Calculated properties

PBEsol predicts that an orthorhombic IrAsTe(010) slab (Pca21) (12.3 Å thick layer) has an E_surf of 1.1 J m⁻².

r2SCAN predicts that a PdF2-type MgF2(111) slab (top layer 3 F, then Mg4F2) has an E_surf of 0.7 J m⁻².

r2SCAN gives an orthorhombic CsAg7Bi8F32(101) slab (Imm2) an E_surf of 0.3 J m⁻².

r2SCAN gives an orthorhombic LaFe2AsN(112) slab (Cmcm) (top layer FeAs, then Fe) an E_surf of 0.9 J m⁻².